- SnRb4O4 (space group P-1): r²SCAN crystallographic density Dx 4.29 g cm⁻³, energy above the lowest-energy combination of other phases -77 meV per atom, atomisation energy per atom 3.58 eV per atom
- ordered AlP0.5Sb0.5 (space group P-4m2): PBEsol crystallographic density Dx 3.494 g cm⁻³, mean nearest-neighbor separation 2.473 Å, cell parameter a 4.107 Å, lattice parameter c 5.824 Å, Al-site bond length averaged over the 4 nearest neighbours 2.521 Å
- Mn2CsO3 (space group C222_1): r²SCAN+U crystallographic density Dx 4.02 g cm⁻³
- VBF5 (space group C2/c): r²SCAN+U crystallographic density Dx 2.83 g cm⁻³
- NaLuMgCN2F4 (space group Pnma): r²SCAN crystallographic density Dx 4.01 g cm⁻³, energy above the lowest-energy combination of other phases 78 meV per atom, atomisation energy per atom 5.39 eV per atom
- AcPt3B (space group P4mm): PBE crystallographic density Dx 15.40 g cm⁻³, energy above the lowest-energy combination of other phases -10 meV per atom, atomisation energy per atom 6.13 eV per atom, DOS at the Fermi level 0.12 per eV per atom
- C54 NbSi2: r²SCAN+rVV10 crystallographic density Dx 5.66 g cm⁻³, energy above the lowest-energy combination of other phases 26 meV per atom, atomisation energy per atom 6.00 eV per atom, DOS at the Fermi level 0.27 per eV per atom; vs measured: NbSi2 (P6222): density = 5.69 g/cm³
- TiS2C2N2Cl2 (space group P2_1/c): r²SCAN+D4 crystallographic density Dx 2.13 g cm⁻³, energy above the lowest-energy combination of other phases 202 meV per atom
- Ba8Mn13Ge3O40 (space group P-1): r²SCAN+U crystallographic density Dx 5.42 g cm⁻³
- Pb2La (space group I4_1/amd): r²SCAN crystallographic density Dx 9.83 g cm⁻³, energy above the lowest-energy combination of other phases 1 meV per atom, atomisation energy per atom 3.84 eV per atom, DOS at the Fermi level 0.60 per eV per atom
- CrMn3Co2O8 (space group R-3m): r²SCAN crystallographic density Dx 5.27 g cm⁻³, energy above the lowest-energy combination of other phases 22 meV per atom, atomisation energy per atom 5.13 eV per atom, DOS at the Fermi level 0.39 per eV per atom
- Co5Ca3O10 (space group Cm): r²SCAN+U crystallographic density Dx 5.00 g cm⁻³, energy above the lowest-energy combination of other phases 126 meV per atom